Computed values

r2SCAN run on AlCO₂N [#15] finished: cell volume V (40 atoms) = 337.2 Å³